formula; symmetry; system; functional; result; lab value
Eu2O2(SO4); C2/c; -; HSE06+D3; Θ_D 414 K; Debye temperature = 360 K (powder, calorimetric, common value for Y, La, Eu compounds, ±50 K)
HgCdS2; I-42d; +1.5% (100) biaxial strain; Stillinger-Weber (force field); "E_strain 3.417 meV per atom; mean biaxial stress (tension positive) 1.440 GPa"; -